LaNiTeO6 in C2 (600 K) was studied in r2SCAN+U, where its intragrain lattice thermal conductivity along a for a grain size of 100 nm equals 2.8 W/m·K, its phonon thermal conductivity in the b direction inside one 100 nm grain equals 2.8 W/m·K and its lattice thermal conductivity κ_L of an individual 100 nm crystallite along the c axis equals 2.5 W/m·K.
Within r²SCAN, Sr2TiIrO6 in C2/m (300 K) (remark: metallic, and in good metals electrons carry most of the heat; the lattice part leaves out scattering by electrons, so may be too high) is found to have an intragrain lattice thermal conductivity along a for a grain size of 100 nm of 3.7 W/m·K, a phonon thermal conductivity in the b direction inside one 100 nm grain of 4.1 W/m·K and a lattice thermal conductivity κ_L of an individual 100 nm crystallite along the c axis of 3.9 W/m·K.